r²SCAN predicts that VRuAs (F-43m, #216) has a compression modulus of 198 GPa.
r²SCAN gives Hf2O (Pnnm) a cell volume per atom of 15.2 Å³ per atom.
GGA-PBEsol predicts that YRh2Zn3 (P6/mmm, #191) has a ΔEf of -0.53 eV per atom.
r2SCAN and HSE06 predicts that BaPdIrO6 (P312, #149) has a stiffness coefficient c11 of 176 GPa, a stiffness coefficient c12 of 95.6 GPa, a stiffness coefficient c13 of 64.3 GPa, a stiffness coefficient c33 of 114 GPa, a stiffness coefficient c44 of 34.3 GPa and a stiffness coefficient c15 of -13.2 GPa.
r2SCAN+rVV10 gives Tl4La3PuS8 (R-3m, #166) a total magnetic moment per atom of 0.00 μB/atom.
GGA-PBEsol gives NaAg4Cl5 (I4/mmm) (-0.75% uniaxial strain along [001]) (remark: without LO-TO splitting) a highest-frequency Γ mode without LO–TO splitting of 201 cm^-1.
r2SCAN+rVV10 predicts that Pd(111) (Fm-3m) deposited on La2O2S(0001) (P-3m1), lattice match 2 has a shortest distance across the interface of 2.14 Å and an interface dipole Δ of 1.69 eV.
r²SCAN predicts that CoIrAl2 (P4/mmm) has an unsigned on-site spin magnetic moment (Co, w/ SOC) of 0.62 μB.
r2SCAN+U+rVV10 gives SnV2Br6 (C2/m, #12) an energy above the convex hull of 42 meV/atom, a density of 4.49 g/cc and a ΔEf with SOC of -1.035 eV per atom.
r²SCAN predicts that Nb4Al (Fmmm) has a niobium 4d density of states at the Fermi energy per eV per niobium atom of 0.85 and an aluminum 3p density of states at the Fermi energy per eV per aluminum atom of 0.24.
HSE06 + spin-orbit coupling gives electron carriers in Al3BN4 (Cm, #8) a maximum power factor per unit relaxation time (PF/τ) at 300 K of 8.7 ×10¹⁰ W/(m K² s), a maximum power factor per unit relaxation time (PF/τ) at 600 K of 28 ×10¹⁰ W/(m K² s) and a maximum power factor per unit relaxation time (PF/τ) at 900 K of 53 ×10¹⁰ W/(m K² s).
mBEEF gives ZrTa2MoSi2 (Cm, #8) (remark: doubtful: it includes the strain energy of another functional's geometry) a ΔEf of -0.45 eV per atom.
r²SCAN gives a configurationally random alloy of Sr2Mg0.5Ca0.5WO6 (I4/m, #87) (remark: The cell didn't keep the structure that is given, since the atoms of one kind of site moved 0.32 Å together, so its values are those of a distorted form) a mixing enthalpy of 8.4 meV/atom, an interaction parameter Ω of 0.337 eV per shared site, a density of 6.16 g/cc and a V/V_Vegard − 1 of 0.4 %.
r2SCAN+U gives MgCo2SbO6 (R3) a total spin magnetization with SOC of 3.00 μB per formula unit.
r2SCAN shifted to the HSE06 gap gives K3MgH5 (I4/mcm, #140) a refractive index in the long-wavelength limit of 1.61, an ion-clamped dielectric constant of 2.60, an index of refraction at 589 nm of 1.65, a long-wavelength birefringence of 0.010, a birefringence (λ = 589 nm) of 0.013 and an Abbe number of 22.
r²SCAN gives Ni6SnGe (P4/mmm, #123) (remark: metallic, and in good metals electrons carry most of the heat) a Pugh's ductility index (B/G) of 2.23, a longitudinal elastic wave velocity (vl) of 5.76 km/s, a shear sound velocity of 3.05 km/s, an average speed of sound of 3.41 km/s, a Debye temperature TD of 446 K and a lower limit of lattice thermal conductivity of 1.3 W/m·K.